First-principles data

According to r²SCAN, hexagonal SnSiCo6Ge4 (P6/mmm, hexagonal) (remark: doubtful: it includes the strain energy of another functional's geometry) has a formation energy of -0.09 eV/atom.
According to r²SCAN, tetragonal ordered Mg0.25Cd0.25Zn0.5O (I-4m2, tetragonal) ((001) biaxial strain, ε = +3%) has a lattice constant a of 4.570 Å, a lattice constant c of 8.444 Å, a density of 6.243 g/cm³, a mean distance to the nearest neighbour of 2.075 Å, a shortest distance from Cd to its first shell of neighbours of 2.252 Å and a longest distance from Cd to its first shell of neighbours of 2.285 Å.
At the SOGGA level, La2PtPdP2 (P-6m2) shows a volume of 20.2 Å³/atom.
According to HISS, tetragonal V2NiSi (P4/mmm, tetragonal) has a volume of 11.8 Å³/atom.
At the r2SCAN+rVV10 level, orthorhombic ordered Mg0.5Cd0.5Te (Pmn21, orthorhombic) shows a mean Bader charge (Mg) of 1.60 e, a mean Bader charge (Cd) of 0.62 e and a mean Bader charge (Te) of -1.11 e.
According to r2SCAN+rVV10, BiSeCl (Pnma) has an elastic constant (C44) of 14.4 GPa, an elastic constant (C55) of 9.8 GPa and an elastic constant (C66) of 28.4 GPa.
At the r²SCAN level, a neutral vanadium vacancy (Vac_V) (site 1 of 4) in trigonal HfV8Mo3 (P3m1, trigonal) (supercell of 36 atoms) shows a density of states within about 0.4 eV of the Fermi level of 0.867 states/eV per atom.
According to r²SCAN, rhombohedral Sc4NiRh2Ag (R-3m, rhombohedral) has a resistivity times mean free path along worst axis of 11.1 ×10⁻¹⁶ Ω m².
According to r²SCAN, amorphous SiO2/HfO2 with a mixed-oxide dipole layer (50% B, 50% Ba) (remark: a learned potential made the glass) has a threshold shift of -0.897 V, an added thickness of 2.57 Å and an energy per cation from its crystalline oxide of -1.05 eV.
At the r²SCAN level, rhombohedral BiCdO3 (R3, rhombohedral) shows a shear modulus of 47 GPa and a Young's modulus of 126 GPa.
According to r2SCAN+rVV10, monoclinic Cs2Ce2SnSe6 (C2/m, monoclinic) has an energy above hull of 75 meV/atom, a cohesive energy of 4.26 eV/atom, a density of 4.78 g/cm³ and a formation energy with spin-orbit coupling of -1.541 eV/atom.
According to r²SCAN, YRh2 on top of aluminum nitride (10-10) has an interface energy of 1.62 J/m².